Task: estimate the PET-OMAD-S (machine-learned potential) result for Sn8PbSi [I-4, tetragonal].
Answer: lowest optical phonon frequency at Γ (imaginary shown as negative) 40.66 cm^-1

Task: estimate the PET-MAD-S 1.6 (machine-learned potential) result for Ga2AsBi [I-42d, tetragonal] (cell parameters taken from Al2AsBi).
Answer: lowest optical phonon frequency at Γ (imaginary shown as negative) 53.32 cm^-1

Task: estimate the PET-OMat-S (machine-learned potential) result for WRh [P4/mmm, tetragonal].
Answer: lowest optical phonon frequency at Γ (imaginary shown as negative) 134.5 cm^-1

Q: What does PET-MAD-S 1.6 (machine-learned potential) give for Mo3Au2 [I4/mmm]?
A: The lowest optical phonon frequency at Γ (imaginary shown as negative) is 92.52 cm^-1.

Q: What does DFT-HSE06 give for LaIrZn [P-6m2, hexagonal]?
A: The lowest optical phonon frequency at Γ (imaginary shown as negative) is 61.71 cm^-1.

Task: estimate the PBEsol+D3(BJ)-ATM result for GaAlBSb3 [Imm2, orthorhombic].
Answer: lowest optical phonon frequency at Γ (imaginary shown as negative) 47.64 cm^-1

Task: estimate the DFT-PBEsol result for NiAlSn [F-43m, cubic].
Answer: lowest optical phonon frequency at Γ (imaginary shown as negative) 206.6 cm^-1, e-ph coupling constant 0.274 and 300 K electron mean free path 18.33 nm

Q: What does DFT-r2SCAN give for Al6PAs5 [C222, orthorhombic]?
A: The lowest optical phonon frequency at Γ (imaginary shown as negative) is 100.6 cm^-1, the isotropic average of the lattice thermal conductivity tensor at 300 K is 55.66 W/m·K and the Tr(κL)/3 at 300 K with zero isotopic mass variance is 55.66 W/m·K.